Formula	Space group	Functional	Result	experiment
CO2 (carbon dioxide)	Cmce	r²SCAN+rVV10	rigidity modulus 6 GPa; modulus of elasticity 15 GPa	CO2 (solid, Pa-3): Young's modulus = 13.12 GPa (80 K)
Mn2Co3Al	P63/mmc	r²SCAN	rigidity modulus 68 GPa; modulus of elasticity 176 GPa	-
GaPd4Sc2Y	R-3m	r²SCAN	rigidity modulus 29.2 GPa; modulus of elasticity 79.7 GPa; Poisson's ratio 0.36; crystal density 7.73 g/cc; bulk modulus 94.4 GPa; universal anisotropy index A^U 0.77	-
Mg2Sc2Zn	I4/mmm	r²SCAN	rigidity modulus 32.1 GPa; modulus of elasticity 80.7 GPa; Poisson's ratio 0.26; crystal density 3.18 g/cc; bulk modulus 55.1 GPa; universal anisotropy index A^U 3.7	-